Simulation summary

According to BEEF-vdW against the same mixture relaxed again, monoclinic Cu$_{5}$Zr$_{3}$ (C2/c) (compare: mixture) has a BEEF-vdW decomposition energy ΔE$_{d}$ (compound minus competing-phase mixture) of 23 meV per atom.